Simulation summary

* GaLi₃Fr₂O₄ (space group Ibam, orthorhombic): HSE06 computed minimum direct band gap 4.81 eV, bandgap calculated with spin–orbit coupling (SOC) 4.72 eV, computed SOC-corrected minimum direct gap 4.72 eV
* olivine-type Mn₂GeSe₄: HSE06 computed minimum direct band gap 1.46 eV
* SnCr₂MnO₆ (space group R3, rhombohedral): r²SCAN+U computed minimum direct band gap 2.42 eV, bandgap calculated with spin–orbit coupling (SOC) 2.17 eV
* In2GaAlSiTe4 (space group P1): HSE06 computed minimum direct band gap 1.98 eV
* TmH3 (space group P-3c1): GW (G0W0@HSE06) (remark: 4f levels left out) computed minimum direct band gap 0.98 eV, Z factor at the valence band edge 0.81, CBM quasiparticle weight Z 0.83
* C₁₀N₂SeF₆ (space group P2₁, monoclinic): HSE06 computed minimum direct band gap 2.87 eV
* K4ThO4 (space group C2/m): r2SCAN computed minimum direct band gap 1.86 eV, bandgap calculated with spin–orbit coupling (SOC) 1.60 eV
* AlGa₂Te₃ (space group C2/m, monoclinic): r²SCAN+rVV10 computed minimum direct band gap 1.64 eV, bandgap calculated with spin–orbit coupling (SOC) 1.51 eV